RbTlSe5 (space group Cm, No. 8) by r²SCAN+rVV10 -> unit cell volume 404.7 Å³, number of atoms in the cell 14